Simulation summary

When ordered ZnS0.6Se0.2Te0.2 [Imm2, orthorhombic] is calculated with PET-OMAD-S (machine-learned potential), the unit cell volume (20 atoms) is 428.8 Å³ and the volume per atom is 21.44 Å³.
When SiO2 [Cmcm, orthorhombic] is calculated with r²SCAN, the cell volume (48 atoms) is 892.7 Å³ and the volume per atom is 18.60 Å³.
When SnAgK2F8 [P-1, triclinic] is calculated with r²SCAN, the unit cell volume (Z = 1) is 209.3 Å³.
We ran r²SCAN on AlAgPtRu [F-43m, cubic] and found that its unit cell volume is 237.1 Å³, its number of atoms in the cell is 16 and its volume per atom is 14.82 Å³.